DFT results

bcc sulfur(VI) fluoride; rev-vdW-DF2 (remark: doubtful: two programs disagree under rev-vdW-DF2); unit cell volume 196.5 Å³; number of formula units Z 2; volume per atom 14.03 Å³
ordered Hf₀.₂₅Ti₀.₇₅Si (Pmma); MACE-MPA-0 (machine-learned potential) (remark: doubtful: it relaxed to a cell whose proportions differ from the given one's by over 8%); unit cell volume (16 atoms) 246.6 Å³
Fe2 Hf2 In2 Ir1 Rh1 (P4̄m2); N12; unit cell volume 124.7 Å³; number of atoms in the cell 8
Mg1 S3 Si1 (R3̄); rVV10; unit cell volume (hexagonal axes, 30 atoms) 549.2 Å³
B1 Ge2 Nb1 (R3m); DFT (PBE); unit cell volume (hexagonal axes, 12 atoms) 187.0 Å³
CsRb2Au3Sb2 (C2/m); AM05; unit cell volume (16 atoms) 544.9 Å³
monoclinic terbium oxide hydroxide; DFT (r2SCAN); unit cell volume 89.60 Å³; number of atoms in the cell 8
As2 Cu1 In3 Se2 (P4̄m2); PET-OMAD-S (machine-learned potential); unit cell volume 209.1 Å³; number of formula units Z 1; volume per atom 26.14 Å³
Hg3 S4 Tl2 (C2/c); BLYP (remark: it relaxed far from the starting structure); unit cell volume (Z = 4) 1377 Å³
wurtzite MgTe (P63mc); PBEsol+D3(BJ); unit cell volume 129.5 Å³; number of atoms in the cell 4
GaN (P42/mnm); DFT (PBEsol); unit cell volume 95.15 Å³; number of formula units Z 4
Co2 Cu2 Na4 O5 (P4₂/mnm); r2SCAN+U; unit cell volume 349.2 Å³; number of atoms in the cell 26
LaYGa2O6 (I-42m); DFT (PBEsol); unit cell volume 225.1 Å³; number of formula units Z 2
C2 Co3 Fe3 Mg2 (P4̄m2); DFT (PBEsol); unit cell volume 105.8 Å³; number of atoms in the cell 10; volume per atom 10.58 Å³
Ca2 La1 Ni8 Sr1 (R3m); DFT (PBEsol); unit cell volume (hexagonal axes, Z = 3) 551.1 Å³
Au1 In2 Pd1 (Fm3̄m); DFT (LDA); unit cell volume (Z = 4) 282.7 Å³
Ba7Ir12B12 (R-3m); DFT (r2SCAN); unit cell volume (hexagonal axes, 93 atoms) 1707 Å³; volume per atom 18.36 Å³
Hg1 Mo2 Te4 (P3̄m1); HSE06+D3; unit cell volume 167.3 Å³; number of atoms in the cell 7
Ag1 Al1 Au4 (P6̄m2); BLYP; unit cell volume (Z = 1) 113.8 Å³; volume per atom 18.96 Å³
Cr1 F6 W1 (R3̄); r2SCAN+rVV10; unit cell volume (hexagonal axes) 294.0 Å³; number of formula units Z 3; volume per atom 12.25 Å³
KSrBi (P4/nmm); DFT (r2SCAN); unit cell volume (Z = 2) 276.7 Å³; volume per atom 46.12 Å³
Zn4TeSSe2 (Pm); MACE-MPA-0 (machine-learned potential); unit cell volume (8 atoms) 193.6 Å³; volume per atom 24.20 Å³
TlGa(SO4)2 (P321); DFT (r2SCAN); unit cell volume 174.5 Å³; number of atoms in the cell 12
Ba1 P2 Ti1 (P4/nmm); DFT (r2SCAN); unit cell volume 205.1 Å³; number of atoms in the cell 8
Br4 K1 Tl1 (Pnna); HSE06+D3; unit cell volume 825.8 Å³; number of atoms in the cell 24
Hg1 Mg3 O4 (C2/m); DFT (LDA); unit cell volume 166.4 Å³; number of formula units Z 2; volume per atom 10.40 Å³
Ba2PCl (R-3m); DFT (PBEsol); unit cell volume (hexagonal axes, 12 atoms) 407.0 Å³
Rb2NaAgTiSe4 (C222); DFT (PBEsol); unit cell volume (18 atoms) 547.7 Å³; volume per atom 30.43 Å³
ordered Si₀.₅Ge₀.₁₂₅Sn₀.₃₇₅ (Cmm2); DFT (LDA); unit cell volume (16 atoms) 389.6 Å³
As2 Hf5 P2 Zr1 (Amm2); HISS; unit cell volume (20 atoms) 387.0 Å³
Ag2 O5 Ru1 (I4mm); r2SCAN+D3(BJ); unit cell volume (16 atoms) 233.7 Å³
Mo2SnS2Se4 (P3m1); rVV10; unit cell volume 202.7 Å³; number of atoms in the cell 9